Computed values

compound	space group	system	functional	screened local moment along a single axis in paramagnetic frontier-band DMFT [μB]
orthorhombic Ca3Cr2O7	#36	u: 3.2, j: 0.47, bands: r2scan, kelvin: 600	r2SCAN+DMFT on the frontier bands at 600 K with U = 3.2 eV and J = 0.47 eV, paramagnetic	2